First-principles data

Task: estimate the r2SCAN, at 300 K with vibrations result for TiCoNi2 in Amm2.
Answer: mean atomic volume at T = 300 K (r²SCAN, lattice vibrations included) 11.57 Å3/atom

Q: What does r2SCAN, at 300 K with vibrations give for La2O2(O2) in C2/m?
A: The mean atomic volume at T = 300 K (r²SCAN, lattice vibrations included) is 15.68 Å3/atom.